First-principles data

Task: estimate the r2SCAN+rVV10 result for NbOI3 (Cm).
Answer: formation enthalpy -1.16 eV atom⁻¹

Task: estimate the DFT (r2SCAN) result for Rh7Sn2Sr3 (R-3m).
Answer: formation enthalpy -0.42 eV atom⁻¹

Q: What does SCAN+rVV10 give for Ba2InO4 (I4/mmm)?
A: The formation enthalpy is -2.38 eV atom⁻¹.

Q: What does r2SCAN+U+rVV10 give for Cl6CuNaNp (P-31c)?
A: The formation enthalpy is -1.79 eV atom⁻¹.

Task: estimate the SCAN result for As2LaNiTi (I-4m2) (remark: doubtful: it includes the strain energy of another functional's geometry).
Answer: formation enthalpy -1.02 eV atom⁻¹

Q: What does DFT (r2SCAN) give for As4Ni3PdTiZr2 (Pm)?
A: The formation enthalpy is -0.82 eV atom⁻¹.

Task: estimate the r2SCAN+U result for BiVSbO6 (C2/c).
Answer: formation enthalpy -1.87 eV atom⁻¹

Q: What does DFT (r2SCAN) give for La5RhZn4 (P4/mmm)?
A: The formation enthalpy is -0.40 eV atom⁻¹.

Task: estimate the r2SCAN+D3(BJ) result for Cd2Li2Rb2SSe3 (C2).
Answer: formation enthalpy -1.25 eV atom⁻¹

Task: estimate the RPA result for NaCl-type BrRb (after r2SCAN+rVV10 structural relaxation).
Answer: formation enthalpy -2.03 eV atom⁻¹
As measured, it has a formation enthalpy of -389.2 kJ/mol, or -2.017 eV/atom (298 K).

Task: estimate the r2SCAN+rVV10 result for CrMo2S2Se4 (P3m1) (remark: not the ground state; doubtful).
Answer: formation enthalpy -0.70 eV atom⁻¹

Q: What does r2SCAN+rVV10 give for LiMg2AlTe4 (I-42m)?
A: The formation enthalpy is -0.92 eV atom⁻¹.

Task: estimate the DFT (r2SCAN) result for CPSb2Zr4 (P-3m1).
Answer: formation enthalpy -1.03 eV atom⁻¹

Task: estimate the r2SCAN+rVV10 result for AgRhS2 (R3m).
Answer: formation enthalpy -0.42 eV atom⁻¹

Q: What does r2SCAN+rVV10 give for GaIrK4Sn9 (I4mm)?
A: The formation enthalpy is -0.18 eV atom⁻¹.

Q: What does vdW-DF-cx give for HfSb2 (P4/nmm) (remark: doubtful: it includes the strain energy of another functional's geometry)?
A: The formation enthalpy is -0.40 eV atom⁻¹.

Task: estimate the SevenNet-l3i5 (machine-learned potential) result for Hg3MgS2Se2 (R-3m).
Answer: formation enthalpy -0.32 eV atom⁻¹

Q: What does r2SCAN+SOC give for A15 IrTi3?
A: The formation enthalpy is -0.63 eV atom⁻¹.

Task: estimate the DFT (r2SCAN) result for As4ScSr3Y (P21/m).
Answer: formation enthalpy -1.43 eV atom⁻¹

Task: estimate the SCAN result for BrCsHI (Pm) (remark: doubtful: it includes the strain energy of another functional's geometry).
Answer: formation enthalpy -1.13 eV atom⁻¹

Task: estimate the DFT (r2SCAN) result for Hf2Pt5Rh (Pbam).
Answer: formation enthalpy -1.12 eV atom⁻¹

Q: What does r2SCAN+rVV10 give for Au3ClCs6F2 (C2/m)?
A: The formation enthalpy is -1.44 eV atom⁻¹.

Task: estimate the r2SCAN+U result for InO8V3 (P1).
Answer: formation enthalpy -2.25 eV atom⁻¹

Q: What does DFT (r2SCAN) give for Ga4La2Pd3Pt (P-4m2)?
A: The formation enthalpy is -0.92 eV atom⁻¹.